crystal & symmetry & method & remark & result \\
\hline
LaCrH6 & R-3m & DFT-r2SCAN & not the ground state & total magnetic moment per atom 0.38 μB/atom \\
Cu2CdSiTe2S2 & Fmm2 & r2SCAN shifted to the HSE06 gap & - & refractive index along the a axis at 589 nm 2.99; refractive index n$_b$ at 589 nm 3.13; refractive index along the c axis at 589 nm 3.21 \\
IrPdBa$_2$O$_6$ & C2/m, #12 & DFT-HSE06 & - & computed electronic band gap 1.67 eV \\
CrLuB$_4$ & Pbam, #55 & DFT-r2SCAN & - & cell volume per atom 9.4 A^3/atom \\